DFT results

formula; symmetry; functional; result
rock-salt YN; Fm-3m; DFT (r2SCAN); "conventional cell volume (8 atoms) 117.4 Å³; volume per atom 14.67 Å³"
AgKCl3; C2/m, monoclinic; r2SCAN+rVV10; volume of the unit cell (Z = 4) 502.2 Å³
AlNiRuMg; F-43m, cubic; DFT (r2SCAN); "conventional cell volume (16 atoms) 210.7 Å³; volume per atom 13.17 Å³"
Ga2AuAgBa; Imm2, orthorhombic; PET-OMat-S (machine-learned potential); "cell volume (Z = 2) 241.2 Å³; volume per atom 24.12 Å³"
Cu3Ru2; I4/mmm, tetragonal; DFT (r2SCAN); "unit-cell volume 124.7 Å³; number of formula units Z 2"
TiTe; P4/nmm, tetragonal; r2SCAN+rVV10; "conventional cell volume 90.44 Å³; number of atoms in the cell 4"
NiPtGeSi; Pmc21, orthorhombic; DFT-PBE; "cell volume 116.7 Å³; number of atoms in the cell 8; volume per atom 14.59 Å³"
SnGe3Se8; P-4; PET-MAD-S 1.6 (machine-learned potential); "cell volume V 347.3 Å³; number of atoms in the cell 12; volume per atom 28.94 Å³"
TlLi2PSe4; I-42m, tetragonal; r2SCAN+rVV10; "unit cell volume 387.4 Å³; number of formula units Z 2; volume per atom 24.21 Å³"
CsCl-type KI; -; DFT (r2SCAN); unit cell volume (2 atoms) 79.10 Å³
Sc3RbK2Se6; Cm, monoclinic; DFT (r2SCAN); "unit cell volume 642.7 Å³; number of formula units Z 2"
Si2O3Br2; I213, cubic; DFT (r2SCAN); "unit cell volume 635.3 Å³; number of atoms in the cell 28"
Mn5Si3O12; Ia-3d, cubic; r2SCAN+D4; volume of the unit cell (Z = 8) 1634 Å³
SnHf2SiO8; Imm2, orthorhombic; MACE-MPA-0 (machine-learned potential); volume of the unit cell (48 atoms) 547.4 Å³
Sn2CaI6; R-3m, rhombohedral; r2SCAN+rVV10; "volume of the conventional unit cell (hexagonal axes) 1096 Å³; number of atoms in the cell 27"
LiPO3; Pbcn; hybrid DFT (HSE06); "cell volume 454.0 Å³; number of atoms in the cell 40; volume per atom 11.35 Å³"
AuTeI; P21/c, monoclinic; r2SCAN+rVV10; volume of the unit cell (12 atoms) 393.5 Å³
AlCsF4; P4/mmm, tetragonal; hybrid DFT (HSE06); "unit cell volume (Z = 1) 91.61 Å³; volume per atom 15.27 Å³"
In2PSb; P-4m2, tetragonal; vdW-DF3-opt2; "unit-cell volume 98.03 Å³; number of atoms in the cell 4"
IrBiSe; Pmn21, orthorhombic; r2SCAN+rVV10; "unit-cell volume 131.5 Å³; number of formula units Z 2"
Nowotny–Juza CdLiP; -; DFT-PBEsol; "unit cell volume 220.4 Å³; number of atoms in the cell 12"
Ni9PtCo2; P-3m1, trigonal; hybrid DFT (HSE06); unit cell volume (Z = 1) 142.6 Å³
PbF3; Fm-3m; vdW-DF; unit-cell volume (32 atoms) 787.5 Å³
Ru2Pt2GeSi3; Pm, monoclinic; DFT-PBEsol; cell volume (8 atoms) 114.1 Å³